DFT results

We ran r²SCAN on Mn2FeSn in Imm2 and found that its abs(m_spin) on Fe (SOC) is 2.71 μB.

We ran HSE06 with spin–orbit coupling on n-type conduction in BaNbO2N in P4mm, No. 99 and found that its thermopower at 600 K for a doping level of 1e+18 cm⁻³ is -591 μV K⁻¹, its thermopower at 600 K for a doping level of 1e+19 cm⁻³ is -394 μV K⁻¹, its thermopower at 600 K for a doping level of 1e+20 cm⁻³ is -205 μV K⁻¹ and its thermopower at 600 K for a doping level of 1e+21 cm⁻³ is -51 μV K⁻¹.

We ran PBEsol on Ir substituting for Co (site 1 of 7) in Rh5Co7 in P3m1 (4.76% Ir) and found that its DOS within ~0.4 eV of E_F is 1.255 states/eV per atom, its spin polarization near E_F is -7.69 %, its total spin moment m_s of the cell is 37.94 μB and its largest single-site spin moment (m_max) is 1.806 μB.

We ran r²SCAN on the (10-11) surface of δ-AuSn in P63/mmc (ending in half a plane of Au over Sn) and found that its mean of the two principal surface stresses (tension positive) is 0.6 N/m.

When Sr3GeH2 in Cmcm, No. 63 is calculated with r2SCAN+rVV10, the CBM effective mass is 0.28 m_e.

When PaTiI6 in P-31m, No. 162 is calculated with r2SCAN+U+rVV10, the magnitude of e²qQ/h at the I site is 315 MHz and the highest zero-field quadrupole resonance frequency of the I nuclei is 87.8 MHz.

We ran HSE06 on AgGeP in R3m, No. 160 and found that its lowest zone-center optical phonon frequency (negative if imaginary) is 69.33 1/cm.

We ran r²SCAN on Ti3V2Ga6 in Pmmn, No. 59 and found that its DOS at E_F is 0.61 per eV per atom.

We ran r2SCAN+rVV10 with HSE06 band edges on the BiOCl/WSe2 vdW heterojunction (remark: this method failed a lab check: barrier for holes) and found that its valence band lineup (WSe2 measured from BiOCl) is 2.93 eV.

When SiP in C2/m is calculated with r2SCAN and r2SCAN+rVV10, the high-frequency dielectric constant is 8.50, the ε_ionic is 0.84, the refr. index is 2.91, the birefringence is 0.539, the sub-bandgap reflectance is 0.239 and the α_el is 7.06 Å³ per formula unit.

We ran r2SCAN+U on NiAs2O6 in P-31m, No. 162 and found that its V/N is 9.8 Å3/atom.

We ran r2SCAN+rVV10 on AcHI2 in R3m, No. 160 and found that its energy above the hull (EAH) is 0.0 meV/atom, its cohesive energy E_c is 3.80 eV/atom, its mass per unit volume is 6.13 g cm⁻³ and its formation enthalpy with spin-orbit coupling is -1.519 eV/atom.

We ran HSE06 on Li3Zr3TiNi4In3Pb in R3m and found that its net spin moment is 0.00 Bohr magnetons per atom.

When copper oxyselenite-II (calculated at 600 K) is calculated with r²SCAN, the phonon thermal conductivity in the a direction inside one 100 nm grain is 1.7 W/mK, the phonon thermal conductivity in the b direction inside one 100 nm grain is 2.0 W/mK and the lattice thermal conductivity along the c axis within a single 100 nm grain is 1.4 W/mK.

When HfTi2Si in Cmcm, No. 63 is calculated with r²SCAN, the Hf 5d orbital occupancy per atom is 3.2, the centre of gravity of the occupied Hf 5d states with respect to the Fermi energy is -1.49 eV, the Ti 3d orbital occupancy per atom is 2.9, the centre of gravity of the occupied Ti 3d states with respect to the Fermi energy is -1.21 eV, the Si 3p orbital occupancy per atom is 3.2 and the centre of gravity of the occupied Si 3p states with respect to the Fermi energy is -2.84 eV.

We ran r²SCAN on MnPuO4(OH)2 in Cm, No. 8 and found that its m_h* (∥ b) is 1.0 m_e, its m* of holes at 4° from the c-axis is 1.3 m_e and its valence-band hole effective mass at an angle of 4° to the reciprocal axis a* is 8.1 m_e.

When a substitutional In impurity at the Sn site next to a substitutional In impurity at the Sn site in tetragonal rutile tin dioxide is calculated with r²SCAN, the binding energy E_b (In_Sn[-] + In_Sn[-] -> (In_Sn–In_Sn)[2-], energy released on pairing) is -0.39 eV.

When La4RhPS2 in P2/m, No. 10 is calculated with r2SCAN+rVV10, the lightness in the CIE L*a*b* color space is 64, the CIE a* is 2, the b* value is -3 and the CIELAB chroma is 4.

When Rh substituting for In in wurtzite InN in P63mc (1 in 18) is calculated with HSE06 (remark: doubtful: it includes the strain energy of another functional's geometry), the substitutional energy is 3.83 eV.

We ran r²SCAN on ordered ZnSb0.5As0.5 in Pca2_1, No. 29 and found that its modulus of elasticity in shear is 39 GPa and its Young modulus is 97 GPa.

When HfSnMnN in Cmcm, No. 63 is calculated with PBEsol (remark: doubtful: it includes the strain energy of another functional's geometry), the formation energy is -0.13 eV/atom.

When PrZn3P3 in P6_3/mmc, No. 194 is calculated with r2SCAN shifted to the HSE06 gap, the ordinary index n_o at 589 nm (E ⊥ c) is 4.26 and the n_c(589 nm) is 4.68.

We ran r²SCAN on NiAuZn4 in C2/m, No. 12 and found that its ρλ along the worst axis is 9.55 ×10⁻¹⁶ Ω m².

When CsScUSe5 in Cmcm is calculated with r2SCAN+rVV10, the abs(m_spin) on U (SOC) is 1.83 μB.

When PdSeS in P212121 is calculated with r2SCAN+rVV10, the mass per unit volume is 5.85 g cm⁻³, the energy relative to competing phases is 14 meV/atom and the cohesive energy E_c is 3.71 eV/atom.

When the (20-21) surface plane of Pd2InTe in P-6m2, No. 187 is calculated with r²SCAN, the surface formation energy is 0.75 J/m^2.

When the (112) surface plane of CsSbClF3 in I-42m, No. 121 (outermost layer Cs, subsurface 2 Cl, from the bulk band edges) is calculated with HSE06, the surface electron affinity is 1.29 eV.

When NaTlPb2I6 in R3, No. 146 is calculated with r2SCAN+rVV10, the average QTAIM charge of Na is 0.87 e, the average QTAIM charge of Tl is 0.60 e, the average QTAIM charge of Pb is 1.03 e and the average QTAIM charge of I is -0.59 e.

When TbNiGe in Pnma, No. 62 is calculated with r²SCAN, the stiffness coefficient c11 is 170 GPa, the stiffness coefficient c12 is 57.0 GPa, the stiffness coefficient c13 is 72.7 GPa, the stiffness coefficient c22 is 214 GPa, the stiffness coefficient c23 is 97.5 GPa and the stiffness coefficient c33 is 173 GPa.

We ran r²SCAN on LaSbO2Se in Cmcm, No. 63 and found that its modulus of elasticity in shear is 49.5 GPa, its Young modulus is 125 GPa, its Poisson's ratio (μ) is 0.26, its mass per unit volume is 6.69 g cm⁻³, its K is 81.7 GPa and its elastic anisotropy index Aᵁ is 0.55.

We ran r2SCAN+rVV10 with HSE06 band edges on the Au(111)/TbNiSb(110) interface (remark: this method failed a lab check: a barrier's change between two metals on one substrate; 4f levels left out) and found that its electron barrier height is 0.246 eV and its hole barrier height is 0.202 eV.

When Co2CrTe4 in P-42m, No. 111 is calculated with HISS (remark: not the ground state), the net spin moment is 0.57 Bohr magnetons per atom.